Calculated properties

1. amorphous Si88Ti7Y5 oxide: HSE06 (remark: a learned potential made the glass) calculated energy gap including band tails 4.977 eV
2. antiperovskite Mn$_{3}$InN: r²SCAN shear modulus of elasticity 62.7 GPa, Young's modulus 156 GPa, Poisson ratio (ν) 0.25, density 7.09 g/cm3, bulk modulus under hydrostatic loading 103 GPa, Ranganathan–Ostoja-Starzewski anisotropy index 0.00
3. MgTi2O4 in P1: HSE06 largest magnitude of the magnetisation integrated over one Ti-centred atomic sphere 0.72 μB
4. ZrTiO4 in Cmmm: r²SCAN magnitude of the Ti quadrupole coupling constant 23.9 MHz, highest ν$_{NQR}$(Ti) 5.11 MHz
5. RbCaAlTe3 in Cmcm: r2SCAN+rVV10 shifted to the HSE06 gap refractive index n (λ → ∞) 2.33, high-frequency dielectric constant 5.42, 589 nm refractive index 2.50, optical anisotropy Δn in the long-wavelength limit 0.076, double refraction for 589 nm light 0.088, direct optical absorption onset E$_{onset}$ at 1 μm⁻¹ 2.52 eV
6. PrPtAl in Pnma, no. 62, (100) slab, Pr-terminated, with Al beneath: r²SCAN electron work function 2.55 eV
7. C$_{4}$H$_{8}$N$_{2}$OS in P2$_{1}$/c, no. 14: r2SCAN+rVV10 shifted to the HSE06 gap refractive index n (λ → ∞) 1.73, high-frequency dielectric constant 2.98, 589 nm refractive index 1.77, optical anisotropy Δn in the long-wavelength limit 0.219, double refraction for 589 nm light 0.254, Abbe's number 25
8. Gd$_{2}$TeO$_{6}$ in P2$_{1}$2$_{1}$2$_{1}$, no. 19: r²SCAN electron effective mass along a 0.64 m_e, electron effective mass along b 0.69 m_e, c-axis electron effective mass 0.70 m_e
9. TaNi$_{5}$ in P-62m, no. 189: MACE-MPA-0 (machine-learned potential) lowest optical phonon frequency at Γ (imaginary shown as negative) 121.6 1/cm
10. Ta$_{4}$As$_{5}$P$_{3}$ in P1, no. 1: r²SCAN density 9.571 g/cm3, average nearest-neighbor distance ⟨d$_{NN}$⟩ 2.525 Å, a 4.896 Å, unit cell dimension b 6.748 Å, unit-cell parameter c 6.918 Å, mean shortest distance from P to any other atom 2.431 Å
11. CsRb$_{3}$Mg$_{2}$Pb$_{2}$ in Pm, no. 6: r²SCAN (remark: without LO-TO splitting) highest optical phonon frequency at Γ 282 1/cm
12. KIn3O2F6 in P-3m1: r²SCAN valence-band separation E$_{v1}$ − E$_{v2}$ 0.32 eV
13. GeNbTe in P4/nmm: r2SCAN+rVV10 mean Bader basin volume V$_{Bader}$ of Ge 16.9 Å³, mean Bader basin volume V$_{Bader}$ of Nb 15.4 Å³, mean Bader basin volume V$_{Bader}$ of Te 33.4 Å³
14. MgHfIrZn in F-43m: optB88-vdW lowest optical phonon frequency at Γ (imaginary shown as negative) 100.3 1/cm
15. KGeO6I in P312, +2.4% uniaxial strain along [1-100]: PBEsol lowest optical phonon frequency at Γ (imaginary shown as negative) 101.5 1/cm, ε$_{∞}$ (isotropic average) 3.166, zero-frequency electronic refractive index (directional average) 1.779
16. SrMgPt$_{2}$In in I-4m2, no. 119: r²SCAN DOS at the Fermi level 0.40 per eV per atom